## triclinic KCu(SO$_{4}$)$_{2}$ [P$\bar{1}$, #2]
r²SCAN results
electron occupation of the 3p subshell per potassium atom: 6.0
normalized first moment of the occupied K 3p projected density of states about the VBM: -10.69 eV
electron occupation of the 3d subshell per copper atom: 9.1
normalized first moment of the occupied Cu 3d projected density of states about the VBM: -2.37 eV
electron occupation of the 3p subshell per sulfur atom: 1.2
normalized first moment of the occupied S 3p projected density of states about the VBM: -6.00 eV

## triclinic C$_{34}$H$_{28}$Cl$_{4}$Cu$_{2}$N$_{2}$O$_{8}$ [P$\bar{1}$, #2]
r2SCAN+rVV10 results
electron occupation of the 2p subshell per nitrogen atom: 3.2
normalized first moment of the occupied N 2p projected density of states about the VBM: -4.86 eV
electron occupation of the 1s subshell per hydrogen atom: 0.7
normalized first moment of the occupied H 1s projected density of states about the VBM: -6.18 eV
electron occupation of the 3d subshell per copper atom: 9.2
normalized first moment of the occupied Cu 3d projected density of states about the VBM: -2.38 eV

## rhombohedral K$_{8}$I$_{3}$Br$_{4}$Cl [R$\bar{3}$m, #166]
r2SCAN+rVV10 results
electron occupation of the 3p subshell per chlorine atom: 5.8
normalized first moment of the occupied Cl 3p projected density of states about the VBM: -1.20 eV

## CsCo2P6O18 [C2/m]
r2SCAN+U results
electron occupation of the 2p subshell per oxygen atom: 4.9
barycentre of the filled part of the O 2p band referenced to the Fermi energy: -4.09 eV

## AcO₂SY [P4mm, #99]
r²SCAN results
electron occupation of the 2p subshell per oxygen atom: 4.8
normalized first moment of the occupied O 2p projected density of states about the VBM: -2.14 eV
electron occupation of the 3p subshell per sulfur atom: 4.7
normalized first moment of the occupied S 3p projected density of states about the VBM: -0.97 eV

## tetragonal La$_{2}$Ni$_{4}$Ge$_{3}$Si [P$\bar{4}$m2, #115]
r²SCAN results
electron occupation of the 4s subshell per germanium atom: 1.4
barycentre of the filled part of the Ge 4s band referenced to the Fermi energy: -8.90 eV
electron occupation of the 4p subshell per germanium atom: 3.0
barycentre of the filled part of the Ge 4p band referenced to the Fermi energy: -3.13 eV
electron occupation of the 3p subshell per silicon atom: 2.9
barycentre of the filled part of the Si 3p band referenced to the Fermi energy: -3.40 eV

## tetragonal U$_{2}$O$_{2}$IBr [P4mm, #99]
r2SCAN+rVV10 results
electron occupation of the 5p subshell per iodine atom: 5.2
normalized first moment of the occupied I 5p projected density of states about the VBM: -4.39 eV
electron occupation of the 4p subshell per bromine atom: 5.3
normalized first moment of the occupied Br 4p projected density of states about the VBM: -5.07 eV

## tetragonal LaYAs$_{2}$ [P4/mmm, #123]
r2SCAN+rVV10 results
electron occupation of the 5d subshell per lanthanum atom: 2.0
electron occupation of the 4f subshell per lanthanum atom: 0.2
barycentre of the filled part of the La 4f band referenced to the Fermi energy: -1.37 eV
electron occupation of the 4d subshell per yttrium atom: 1.8
electron occupation of the 4s subshell per arsenic atom: 1.5
barycentre of the filled part of the As 4s band referenced to the Fermi energy: -9.90 eV

## hexagonal Y$_{2}$Pd$_{3}$Al [P6$_{3}$/mmc, #194]
r²SCAN results
electron occupation of the 4d subshell per yttrium atom: 2.0
barycentre of the filled part of the Y 4d band referenced to the Fermi energy: -2.47 eV
electron occupation of the 4d subshell per palladium atom: 9.3
barycentre of the filled part of the Pd 4d band referenced to the Fermi energy: -3.55 eV
electron occupation of the 3p subshell per aluminum atom: 2.3
barycentre of the filled part of the Al 3p band referenced to the Fermi energy: -2.87 eV

## hexagonal YCuGa [P$\bar{6}$m2, #187]
r²SCAN results
electron occupation of the 4p subshell per gallium atom: 2.6
barycentre of the filled part of the Ga 4p band referenced to the Fermi energy: -2.10 eV

## orthorhombic La$_{4}$SiSbN [Cmcm, #63]
r2SCAN+rVV10 results
electron occupation of the 5d subshell per lanthanum atom: 1.9
barycentre of the filled part of the La 5d band referenced to the Fermi energy: -2.22 eV
electron occupation of the 4f subshell per lanthanum atom: 0.2
barycentre of the filled part of the La 4f band referenced to the Fermi energy: -2.04 eV
electron occupation of the 3p subshell per silicon atom: 3.1
barycentre of the filled part of the Si 3p band referenced to the Fermi energy: -1.59 eV

## rhombohedral LaY$_{4}$Al$_{2}$ [R$\bar{3}$m, #166]
r²SCAN results
electron occupation of the 5d subshell per lanthanum atom: 2.3
barycentre of the filled part of the La 5d band referenced to the Fermi energy: -1.61 eV
electron occupation of the 4f subshell per lanthanum atom: 0.1
barycentre of the filled part of the La 4f band referenced to the Fermi energy: -0.92 eV
electron occupation of the 4d subshell per yttrium atom: 2.0
barycentre of the filled part of the Y 4d band referenced to the Fermi energy: -1.19 eV

## Li8CeS6 [R-3]
r²SCAN results
electron occupation of the 5d subshell per cerium atom: 2.2
electron occupation of the 4f subshell per cerium atom: 1.0
normalized first moment of the occupied Ce 4f projected density of states about the VBM: -0.55 eV
electron occupation of the 3p subshell per sulfur atom: 5.1
normalized first moment of the occupied S 3p projected density of states about the VBM: -1.17 eV

## C13H16FNO [P21]
r2SCAN+rVV10 results
electron occupation of the 2p subshell per nitrogen atom: 3.8
normalized first moment of the occupied N 2p projected density of states about the VBM: -4.76 eV
electron occupation of the 2p subshell per fluorine atom: 5.3
normalized first moment of the occupied F 2p projected density of states about the VBM: -5.74 eV

## tetragonal SrNiC [P4/nmm, #129]
r2SCAN+rVV10 results
electron occupation of the 3d subshell per nickel atom: 8.6
barycentre of the filled part of the Ni 3d band referenced to the Fermi energy: -3.06 eV
electron occupation of the 2p subshell per carbon atom: 3.7
barycentre of the filled part of the C 2p band referenced to the Fermi energy: -4.12 eV

## monoclinic Mg$_{6}$Zn$_{5}$ [C2/m, #12]
r²SCAN results
electron occupation of the 3d subshell per zinc atom: 10
barycentre of the filled part of the Zn 3d band referenced to the Fermi energy: -7.68 eV

## Br₈CoFe₂Tl [P1, #1]
r2SCAN+U+rVV10 results
electron occupation of the 6s subshell per thallium atom: 2.0
normalized first moment of the occupied Tl 6s projected density of states about the VBM: -3.71 eV
electron occupation of the 6p subshell per thallium atom: 0.8
electron occupation of the 3d subshell per cobalt atom: 7.3
normalized first moment of the occupied Co 3d projected density of states about the VBM: -3.99 eV
electron occupation of the 3d subshell per iron atom: 6.1

## NaB3O3(OH)4 [C2/c]
r²SCAN results
electron occupation of the 1s subshell per hydrogen atom: 0.4
normalized first moment of the occupied H 1s projected density of states about the VBM: -6.20 eV
electron occupation of the 2p subshell per boron atom: 1.1
normalized first moment of the occupied B 2p projected density of states about the VBM: -5.01 eV
electron occupation of the 2p subshell per oxygen atom: 4.9
normalized first moment of the occupied O 2p projected density of states about the VBM: -3.17 eV

## orthorhombic FrAgZrSe$_{3}$ [Cmcm, #63]
r2SCAN+rVV10 results
electron occupation of the 4d subshell per silver atom: 9.7
normalized first moment of the occupied Ag 4d projected density of states about the VBM: -4.42 eV
electron occupation of the 4d subshell per zirconium atom: 2.6
electron occupation of the 4p subshell per selenium atom: 4.8
normalized first moment of the occupied Se 4p projected density of states about the VBM: -2.86 eV

## orthorhombic LaAgIn$_{6}$ [Cmmm, #65]
r²SCAN results
electron occupation of the 5s subshell per indium atom: 1.2
barycentre of the filled part of the In 5s band referenced to the Fermi energy: -5.05 eV
electron occupation of the 5p subshell per indium atom: 1.8
barycentre of the filled part of the In 5p band referenced to the Fermi energy: -2.98 eV

## cubic YCu$_{4}$Co$_{3}$O$_{12}$ [Im$\bar{3}$, #204]
r2SCAN+U results
electron occupation of the 4d subshell per yttrium atom: 1.1
normalized first moment of the occupied Y 4d projected density of states about the VBM: -3.60 eV
electron occupation of the 3d subshell per copper atom: 8.9
normalized first moment of the occupied Cu 3d projected density of states about the VBM: -3.72 eV
electron occupation of the 3d subshell per cobalt atom: 7.0
normalized first moment of the occupied Co 3d projected density of states about the VBM: -3.53 eV

## YMn2Al5 [I4/mmm]
r²SCAN results
electron occupation of the 4d subshell per yttrium atom: 2.7
barycentre of the filled part of the Y 4d band referenced to the Fermi energy: -2.23 eV
electron occupation of the 3d subshell per manganese atom: 5.8
barycentre of the filled part of the Mn 3d band referenced to the Fermi energy: -2.56 eV
electron occupation of the 3p subshell per aluminum atom: 2.2
barycentre of the filled part of the Al 3p band referenced to the Fermi energy: -3.25 eV

## orthorhombic Y$_{2}$Zn$_{3}$In [Fmmm, #69]
r²SCAN results
electron occupation of the 4d subshell per yttrium atom: 2.4
barycentre of the filled part of the Y 4d band referenced to the Fermi energy: -1.93 eV
electron occupation of the 3d subshell per zinc atom: 9.9
barycentre of the filled part of the Zn 3d band referenced to the Fermi energy: -7.31 eV
electron occupation of the 5s subshell per indium atom: 1.3
barycentre of the filled part of the In 5s band referenced to the Fermi energy: -6.05 eV

## monoclinic Sc$_{2}$CrC$_{2}$ [C2/m, #12]
r²SCAN results
electron occupation of the 3d subshell per scandium atom: 1.7
electron occupation of the 3d subshell per chromium atom: 5.0
barycentre of the filled part of the Cr 3d band referenced to the Fermi energy: -2.47 eV
electron occupation of the 2p subshell per carbon atom: 3.4
barycentre of the filled part of the C 2p band referenced to the Fermi energy: -2.99 eV